At the r²SCAN+U level, ErMnO3 [Pnma] shows an electron density of states mass of 1.9 m_e, an effective density of conduction states at 300 K of 6.8e+19 per cm³, a distance to the next conduction band of its spin of 0.36 eV, a distance to the conduction bottom of the other spin of 1.90 eV, a hole mass of 2.6 m_e and a hole density of states mass of 2.7 m_e.

According to DFT-r2SCAN, MgLi2H4 [Pbam] has an electron density of states mass of 0.76 m_e, an effective density of conduction states at 300 K of 1.7e+19 per cm³, a distance to the next conduction band of 0.54 eV, a hole mass of 0.85 m_e, a hole density of states mass of 0.95 m_e and an effective density of valence states at 300 K of 2.3e+19 per cm³.

At the DFT-r2SCAN level, ScMgCuSe3 [Cmcm] shows an electron density of states mass of 1.3 m_e, an effective density of conduction states at 300 K of 3.8e+19 per cm³, a distance to the next conduction band of 0.00 eV, a hole mass of 0.58 m_e, a hole density of states mass of 0.98 m_e and an effective density of valence states at 300 K of 2.4e+19 per cm³.

At the r²SCAN+rVV10 level, Cu2Ba2S3 [C2/m] shows an electron density of states mass of 0.69 m_e, an effective density of conduction states at 300 K of 1.5e+19 per cm³, a distance to the next conduction band of 1.77 eV, a hole mass of 1.4 m_e, a hole density of states mass of 1.8 m_e and an effective density of valence states at 300 K of 6e+19 per cm³.

According to r²SCAN+U+rVV10, Fe2Cs2Br7 [Cm] has an electron density of states mass of 9.9 m_e, an effective density of conduction states at 300 K of 7.8e+20 per cm³, a distance to the next conduction band of its spin of 0.15 eV, a distance to the conduction bottom of the other spin of 2.66 eV, a hole density of states mass of 13 m_e and an effective density of valence states at 300 K of 1.1e+21 per cm³.

According to r²SCAN+U, PaCr2BaO8 [P-1] has an electron density of states mass of 14 m_e, an effective density of conduction states at 300 K of 1.3e+21 per cm³, a distance to the next conduction band of its spin of 0.00 eV, a distance to the conduction bottom of the other spin of 0.74 eV, a hole mass of 5.1 m_e and a hole density of states mass of 4.7 m_e.

At the DFT-r2SCAN level, CuLu2CsS4 [Cmcm] shows an electron density of states mass of 0.82 m_e, an effective density of conduction states at 300 K of 1.9e+19 per cm³, a distance to the next conduction band of 0.03 eV, a hole mass of 1.6 m_e, a hole density of states mass of 2.8 m_e and an effective density of valence states at 300 K of 1.2e+20 per cm³.

At the r²SCAN+rVV10 level, C10H3Cl6NO [P21] shows an electron density of states mass of 4.3 m_e, an effective density of conduction states at 300 K of 2.2e+20 per cm³, a distance to the next conduction band of 0.15 eV, a hole mass of 5.1 m_e, a hole density of states mass of 5.3 m_e and an effective density of valence states at 300 K of 3.1e+20 per cm³.